DFT results

Compound	Space group	Functional	Total spin moment [μB/formula unit]
zinc beryllium oxide ZnBe4O5	Pna21	HSE06	0.00
CdBeS2	P212121	r2SCAN+rVV10	0.00